Simulation summary

Compound  Symmetry  Case  Theory  Result
C3H5N3O5Sr  No. 46  -  r2SCAN+rVV10  Bader partial charge averaged over Sr sites 1.70 e; Bader partial charge averaged over C sites 1.91 e; Bader partial charge averaged over O sites -1.29 e; Bader partial charge averaged over N sites -1.34 e; Bader partial charge averaged over H sites 0.60 e
Er2Ru3Ge5  Ibam  (010) surface, ending in Ge over Ru  DFT-r2SCAN  tensile surface stress τ averaged over in-plane directions 1.5 N/m